Laboratory data

Researchers measured Mo0.5Tc0.5 and found that its Sommerfeld coefficient is 4.6 mJ/(mol K²).
Researchers measured CeAl2 and found that its Sommerfeld coefficient is 135 mJ/(mol K²).